Computed values

| formula | symmetry | method | result |
|---|---|---|---|
| Pt₂GeSi | Pmn2₁ | PET-OMat-S (machine-learned potential) | volume of the unit cell 128.5 Å³; number of formula units Z 2; volume per atom 16.07 Å³ |
| ZrTaCN | P4/mmm | r²SCAN | volume of the conventional unit cell (4 atoms) 46.36 Å³ |
| Ni₃In₃Ga₄ | Im3̄m | r²SCAN | unit cell volume 664.8 Å³; number of formula units Z 4 |
| FeCoPt2 | Pmmm | SevenNet-l3i5 (machine-learned potential) | unit cell volume (4 atoms) 53.37 Å³; volume per atom 13.34 Å³ |
| BaPb2Te3 | P-3m1 | r²SCAN | conventional cell volume 227.3 Å³; number of formula units Z 1 |
| ordered TiNiSi₀.₅Ge₀.₅ | Pmn2₁ | LDA | cell volume V 152.6 Å³; number of atoms in the cell 12 |
| In3GaTe2Se2 | C2 | LAK | volume of the unit cell 551.7 Å³; number of formula units Z 2 |
| ZrGeO₄ (zirconium orthogermanate) | Cmmm | vdW-DF-cx | cell volume (12 atoms) 136.5 Å³ |
| ZnRhH₆ | R3̄ | PBEsol | volume of the unit cell (hexagonal axes, 24 atoms) 170.6 Å³ |
| Cs₂HgF₄ | I4/mmm | r2SCAN+rVV10 | cell volume V (14 atoms) 304.6 Å³; volume per atom 21.76 Å³ |
| KNa2BN2 | I4/mmm | HSE06 | cell volume V 183.1 Å³; number of atoms in the cell 12 |
| Cs₂PbTe₂ | Ibam | PET-MAD-S 1.6 (machine-learned potential) | cell volume V 1021 Å³; number of atoms in the cell 20 |